First-principles data

NbReS$_{2}$Se$_{2}$ [P3m1, #156]
functional: PBE
net magnetic moment per formula unit: 0.21 μB

Ti$_{3}$Fe$_{6}$In$_{2}$Ga [Immm, #71]
functional: LDA
remark: another spin order may be lower
net moment: 2.55 μB per formula unit

Fe$_{3}$Al$_{13}$ [R3c, #161]
functional: r2SCAN
total spin moment: 0.00 μB/formula unit

TaVO$_{4}$ [Cmmm, #65]
functional: PBEsol
remark: other calculations of this phase find no net moment
magnetic moment: 1.95 μB per formula unit

EuInN [Cmcm, #63]
functional: r2SCAN
net magnetic moment: 6.97 μB per formula unit

ScZrN [Imma, #74]
functional: r2SCAN
magnetic moment per formula unit: 0.00 μB

MnTe [I$\bar{4}$m2, #119]
functional: PBEsol
total spin moment: 0.00 μB per formula unit

SrHg$_{3}$Ti$_{4}$O$_{12}$ [Im$\bar{3}$, #204]
functional: HSEsol
net moment: 0.00 μB/formula unit

Nd$_{2}$CN$_{2}$O$_{2}$ [P$\bar{3}$m1, #164]
functional: PBEsol+SOC
remark: other calculations of this phase find no net moment
magnetic moment per formula unit: 5.90 μB

RhBe$_{3}$ [P6$_{3}$/mmc, #194]
functional: PBEsol
magnetic moment: 0.00 μB per formula unit

M-LiTa$_{3}$O$_{8}$
functional: r2SCAN+rVV10
net magnetic moment: 0.00 μB per formula unit

cubic Laves phase LuCo$_{2}$ [Fd$\bar{3}$m, #227]
functional: PBEsol
net moment: 1.76 μB/formula unit